Q: What does r²SCAN+rVV10 give for Tl₂SrBr₄ [C2/m]?
A: The formation energy from the elements is -1.54 eV per atom.

Q: What does DD-RSH-CAM give for interstitial H in FrSc(SeO4)2 [P-3]?
A: The (+/-) transition level above the valence band is 5.52 eV and the (+/-) transition level below the conduction band is 3.63 eV.

Q: What does r2SCAN give for TaRu₆In₅ [Cmmm]?
A: The optical absorption per unit volume of a small spherical particle in water between 400 and 700 nm is 11 μm²/μm³ and the optical absorption per unit volume of a small spherical particle in water between 700 and 1350 nm is 8.0 μm²/μm³.

Q: What does r2SCAN give for CoNiSi [Pnma]?
A: The mean atomic volume is 10.6 Å3/atom.

Q: What does HSE06 give for TmHO [R3̄m] (remark: 4f levels left out)?
A: The theoretical energy gap is 4.09 eV.

Task: estimate the r2SCAN result for Hf₂GeSb [R3m].
Answer: mean atomic volume 22.1 Å3/atom

Task: estimate the GW (G0W0 from r²SCAN) result for M'-LuTaO4 [P2/c].
Answer: theoretical Eg (direct) 6.71 eV, spectral weight of the quasiparticle peak at the VBM 0.78, quasi-particle pole strength at the conduction band bottom 0.82, theoretical band gap with SOC 6.26 eV and theoretical min. direct gap (incl. SOC) 6.57 eV

Q: What does r2SCAN give for VRu2B [P-1]?
A: The formation energy from the elements is -0.40 eV per atom.

Task: estimate the SevenNet-0 (machine-learned potential) result for CaGaAlSe₂S₂ [P2₁] (biaxially strained by +1.6% in the (010) plane).
Answer: mean atomic volume 25.8 Å3/atom

Q: What does r2SCAN give for Bi₃In₅S₁₂ [C2/m]?
A: The modulus of rigidity is 22.9 GPa, the E is 58.8 GPa, the ν is 0.28, the mass per unit volume is 5.60 g/cm^3, the B is 43.5 GPa and the universal anisotropy index (5G_V/GR + KV/KR − 6) is 0.68.

Task: estimate the r²SCAN+rVV10 result for Mg₂Ga₂Se₂S₃ [P3̄m1] (at T = 600 K).
Answer: κph ∥ a 5.1 W/(m·K) and κph ∥ b 5.1 W/(m·K)

Task: estimate the HSE06 with spin–orbit coupling result for BiAsSe₃ [P2₁/m].
Answer: undoped electrical conductivity over relaxation time at 300 K 0.0045 ×10¹⁸ per Ω m s, undoped electrical conductivity over relaxation time at 600 K 0.22 ×10¹⁸ per Ω m s and undoped electrical conductivity over relaxation time at 900 K 1.1 ×10¹⁸ per Ω m s

Q: What does r²SCAN+rVV10 give for C₂₀H₁₄F₂ [P2₁/c]?
A: The energy above the convex hull is 149 meV/atom, the cohesion energy is 5.39 eV per atom and the mass per unit volume is 1.48 g/cm^3.

Task: estimate the r²SCAN+U result for YNiO3 [P21/c].
Answer: modulus of rigidity 88 GPa and E 229 GPa

Task: estimate the r2SCAN result for HfRh₂Cu [Fm3̄m].
Answer: L* (CIELAB colour) 75, CIELAB a* (+ red, − green) 5, yellowness (b*) -3 and C* (CIELAB color) 6

Q: What does r2SCAN give for La6FeGa2 [P-62m]?
A: The mean atoms-in-molecules (AIM) basin volume for La is 28.1 Å3, the mean atoms-in-molecules (AIM) basin volume for Fe is 28.7 Å3 and the mean atoms-in-molecules (AIM) basin volume for Ga is 34.2 Å3.

Q: What does r2SCAN give for Ca2Pd4CuAs3 [P-4m2]?
A: The density of states at the Fermi level is 0.47 per eV per atom.

Q: What does r2SCAN give for CaLa2Au [Cmcm]?
A: The ε2^inter(3 eV) is 6.5 and the ε2^inter(5 eV) is 4.8.

Q: What does r2SCAN give for La₃PdPt₂ [R3̄c]?
A: The unscreened intraband plasma energy is 3.91 eV, the lowest principal unscreened plasma frequency is 3.34 eV, the lowest plasmon excitation energy is 10.00 eV, the Q_LSP (−ε′/ε″) at 633 nm is 0.30, the fraction of incident sunlight absorbed by an opaque specimen is 45 % and the light transmittance τv of a 10 nm layer is 44 %.

Task: estimate the HSE06 result for a (100)-oriented surface of Cu₂InAlTe₄ [I4̄2m] (film 9.1 angstroms in thickness).
Answer: theoretical energy gap 1.29 eV

Task: estimate the r2SCAN result for Ag₅Pt [Pmmm] (remark: doubtful: the k-mesh, or the interpolation on it, may be too coarse).
Answer: a 2.865 Å, cell length b 4.085 Å and lattice parameter c 8.632 Å

Q: What does r2SCAN give for MoPdPt [Cmme] (superlattice period 2 + 2)?
A: The bulk modulus B is 243 GPa.

Task: estimate the r²SCAN+rVV10 result for K4U3S10 [I4mm].
Answer: mean atoms-in-molecules (AIM) basin volume for K 22.8 Å3, mean atoms-in-molecules (AIM) basin volume for U 17.8 Å3 and mean atoms-in-molecules (AIM) basin volume for S 33.4 Å3

Task: estimate the HSE06 result for a La_Si center in glassy Si–N–O (40 at.% Si, 40 at.% N and 20 at.% O) (averaged over sites) (remark: this method missed its lab check in oxides; a learned potential made the glass; only 2 of 6 sites gave a value).
Answer: vertical trap level above the valence band edge for q = -1 → 0 0.21 eV and unrelaxed charge transition level, energy below E_CBM, -1 → 0 in the -1 geometry 4.67 eV